* orthorhombic Ag3CaF6 [Cmmm]: DFT (r2SCAN) gap slope with pressure -10.9 meV/GPa, theoretical gap slope with log volume 0.71 eV, theoretical least direct gap slope with log volume 0.63 eV, log moment slope with log volume 0.68, hydrostatic bulk modulus 65.1 GPa
* triclinic NbMn2MgO6 [P1]: PBEsol+U theoretical band gap 1.68 eV
* ZnY2Se4 spinel, Mg_Y: hybrid DFT (HSE06) (remark: further charges may be stable) transition level above valence band (0/-1) 0.05 eV, transition level below conduction band (0/-1) 1.01 eV
* alpha-Ba2P2O7, at 600 K: DFT (r2SCAN) lattice thermal conductivity 0.87 W/(m K), isotopically pure lattice thermal conductivity 0.87 W/(m K), lattice thermal conductivity in 100 nm grains 0.80 W/(m K), lattice thermal diffusivity 0.40 mm²/s, isochoric heat capacity 2.19 MJ/(m³ K), heat capacity weighted anharmonic linewidth percent of frequency 7.2
* monoclinic Pt6CoNb [C2/m]: DFT (r2SCAN) site moments (Co) 2.26 μB
* orthorhombic RhZnScO4 [Imma], Pb_Rh, 1 in 4: DFT (LDA) (remark: doubtful: it includes the strain energy of another functional's geometry) substitution energy 0.82 eV
* orthorhombic Ir2Mg2B [Immm]: DFT (r2SCAN) quadrupole coupling size (B) 2.44 MHz, highest NQR line (B) 1.23 MHz
* orthorhombic Ti2CaO4 [Cmcm], Sc_Ca, 1 in 6: hybrid DFT (HSE06) substitution energy 0.37 eV
* SrCaGa2Al2 [P-3m1]: DFT (r2SCAN) colour CIELAB (L*) 73, colour CIELAB (a*) 8, colour CIELAB (b*) 8, colour CIELAB (C*) 11
* Pd4AlSn [Pnma]: DFT (r2SCAN) nearest neighbours (Pd–Al) 2.49 Å, nearest neighbours (Pd–Sn) 2.62 Å
* orthorhombic Hf2SrN3 [Immm]: DFT (r2SCAN) formation energy -1.57 eV per atom
* SmPd2Si [Pnma]: DFT (r2SCAN) bulk modulus 130 GPa
* orthorhombic NaHSe [Ama2]: N12 (remark: doubtful: it includes the strain energy of another functional's geometry) formation energy -0.49 eV per atom [measured: NaHSe (II, R-3m): formation enthalpy = -27.8 kcal/mol, or -0.402 eV/atom]
* BaTi2O5 [Pnma], Ti vacancy, site 4c at 0.15 0.25 0.59: r2SCAN with HSE06 band edges transition level above valence band (+3/+2) 0.84 eV, transition level below conduction band (+3/+2) 3.69 eV, transition level above valence band (+2/+1) 0.93 eV, transition level below conduction band (+2/+1) 3.61 eV
* Ba3Hf2MoO9 [C2/m]: r2SCAN+U bulk modulus 171 GPa
* trigonal Cu3CsS2 [P-3m1]: r2SCAN+rVV10 mean phonon frequency (Cs) 59 cm-1, mean phonon frequency (Cu) 138 cm-1, mean phonon frequency (S) 268 cm-1